At the rVV10 level, H2SeCl (No. 1) shows a unit cell volume of 153.0 Å³ and a number of atoms in the cell of 8.
At the vdW-DF3-opt1 level, Ti4AgAl5 (No. 123) shows a volume of the conventional unit cell of 159.8 Å³, a number of atoms in the cell of 10 and a volume per atom of 15.98 Å³.
According to LDA, Föppl-structure LiO has a cell volume (8 atoms) of 60.24 Å³ and a volume per atom of 7.530 Å³.
At the r²SCAN level, Y3Ga2Si3 (No. 63) shows a cell volume V of 653.4 Å³ and a number of formula units Z of 4.
At the GGA-PBEsol level, CdZn3S3Se (No. 160) shows a volume of the conventional unit cell (hexagonal axes) of 511.4 Å³, a number of atoms in the cell of 24 and a volume per atom of 21.31 Å³.
According to r²SCAN, Sr8Sn2Si (No. 12) has a conventional cell volume of 866.6 Å³ and a number of formula units Z of 2.
According to r²SCAN, Hf4C (No. 221) has a conventional cell volume of 94.45 Å³ and a number of formula units Z of 1.
At the GGA-PBE level, TiW2N3 (P-6m2) shows a unit cell volume (6 atoms) of 61.06 Å³.
According to GGA-PBEsol, GeO2 (No. 87) has a unit cell volume (Z = 8) of 275.9 Å³ and a volume per atom of 11.50 Å³.
According to r2SCAN+rVV10, Y2ZnSe4 (No. 227) has a unit cell volume (Z = 8) of 1490 Å³ and a volume per atom of 26.60 Å³.
At the r2SCAN+rVV10 level, LaZnPO (No. 129) shows a unit cell volume of 143.0 Å³ and a number of atoms in the cell of 8.
According to r²SCAN, EuTa2S6 (No. 15) has a cell volume V (Z = 4) of 806.0 Å³ and a volume per atom of 22.39 Å³.
At the r²SCAN level, Ag8Co (No. 139) (remark: not the ground state) shows a volume of the unit cell of 302.0 Å³, a number of formula units Z of 2 and a volume per atom of 16.78 Å³.
According to r²SCAN, Sc2FeAl (No. 225) has a volume of the unit cell of 297.4 Å³, a number of atoms in the cell of 16 and a volume per atom of 18.59 Å³.
According to r²SCAN, Hg4Ag (No. 87) has a unit cell volume of 231.2 Å³ and a number of atoms in the cell of 10.
At the r²SCAN level, CaZnGa (No. 44) shows a unit cell volume of 247.9 Å³, a number of formula units Z of 4 and a volume per atom of 20.66 Å³.